First-principles data

Q: What does r2SCAN+rVV10 give for Ca6S5 (calcium sulfide) (space group C2/m)?
A: The E above hull is 44 meV per atom, the cohesive energy per atom is 4.82 eV atom⁻¹ and the volumetric mass density is 2.45 g/cm^3.

Task: estimate the r2SCAN+rVV10 result for AgScTe2 (silver scandium telluride) (space group P-421m).
Answer: E above hull 18 meV per atom, cohesive energy per atom 4.01 eV atom⁻¹, volumetric mass density 6.42 g/cm^3 and ΔHf (incl. SOC) -0.906 eV atom⁻¹

Q: What does r2SCAN+rVV10 give for Rb2TaBr5Cl (space group I4mm)?
A: The E above hull is 0.0 meV per atom, the cohesive energy per atom is 3.67 eV atom⁻¹, the volumetric mass density is 4.61 g/cm^3 and the ΔHf (incl. SOC) is -1.591 eV atom⁻¹.

Task: estimate the DFT (r2SCAN) result for PdIrVO6 (palladium iridium vanadium oxide) (space group P-31c).
Answer: E above hull 92 meV per atom, cohesive energy per atom 4.99 eV atom⁻¹, volumetric mass density 8.04 g/cm^3 and ΔHf (incl. SOC) -1.343 eV atom⁻¹